Simulation summary

crystal & space group & theory & result \\
\hline
CaVF7 & P2_1/m & PBE+U & conventional cell volume 232.9 Å³; number of formula units Z 2 \\
Ta2ReB2 & P4/mbm & r2SCAN & unit cell volume 119.0 Å³; number of formula units Z 2; volume per atom 11.90 Å³ \\
Li7Al3 & C2/m & PBEsol & cell volume V (Z = 2) 318.1 Å³ \\
ThZr2O6 & C2/m & HSE06 & unit cell volume (18 atoms) 262.8 Å³ \\
cubic caesium cadmium chloride & - & PBEsol & unit cell volume (Z = 1) 141.3 Å³; volume per atom 28.26 Å³ \\
Ca3YbSb3 & Cc & r2SCAN+rVV10 & cell volume V (28 atoms) 821.5 Å³; volume per atom 29.34 Å³ \\
Ir3Se3BrCl2 & P-1 & r2SCAN+rVV10 & volume of the conventional unit cell (18 atoms) 387.7 Å³ \\
V2CuAl & P4/mmm & LDA & unit-cell volume 50.04 Å³; number of formula units Z 1; volume per atom 12.51 Å³ \\